Calculated properties

According to PBEsol+DMFT, Nb₂AgCo₃ in R3̄m has a γ of 28.128 mJ/(mol K²).
At the r2SCAN+rVV10 level, melt-quenched amorphous (HfO₂)₀.₉₄(TiO₂)₀.₀₆ (remark: a learned potential made the glass) shows a vibrational entropy at 300 K of 2.43 k_B per atom and an energy of zero-point motion of 67.9 meV/atom.
At the r2SCAN, harmonic, at constant volume level, PbGe₅₃ in F4̄3m (element: Pb) shows a molar heat capacity at constant volume at 298 K (harmonic, r²SCAN) of 1242 J/(mol K).
According to r²SCAN, MnCo₂ in Cmmm has an energy above the hull (EAH) of 0.0 meV/atom, a crystal binding energy relative to isolated atoms of 4.38 eV per atom, a DOS(EF) of 0.24 per eV per atom, a γ_band of 1.71 mJ/(mol K²) and a volumetric mass density of 8.22 g/cm^3.
According to r²SCAN, Si5O(PO4)6 in R-3 has a 300 K volume of 12.13 Å³ per atom, a density at 300 K of 2.76 g/cm^3, a B_static of 86 GPa, a bulk modulus at 0 K of 86 GPa, a bulk modulus at 300 K of 86 GPa and a Cp(300 K) of 518 J/(mol K).
According to r²SCAN, ordered Ba₀.₇₅Sr₀.₀₆₂₅Ca₀.₁₈₇₅ in P4/mmm has an energy above the hull (EAH) of 18 meV/atom, a crystal binding energy relative to isolated atoms of 2.02 eV per atom, a DOS(EF) of 0.92 per eV per atom, a γ_band of 2.17 mJ/(mol K²) and a volumetric mass density of 3.11 g/cm^3.
According to r²SCAN, BaSn4 in Cmcm has an energy above the hull (EAH) of 97 meV/atom, a crystal binding energy relative to isolated atoms of 3.34 eV per atom, a DOS(EF) of 0.49 per eV per atom, a γ_band of 5.75 mJ/(mol K²), a volumetric mass density of 6.63 g/cm^3 and a SOC-corrected formation energy of -0.322 eV per atom.
According to r2SCAN+DMFT at 600 K with a fixed double counting, Y₆Fe₃Ni in Cm (double counting: fixed, bands: r2scan, kelvin: 600) has a magnetic-ion character at the poorer band edge in DMFT, set to 0 if gapless or if a wide band determines the gap of 0.00 % and an electronic heat capacity coefficient by DMFT of 50 mJ/(mol K²).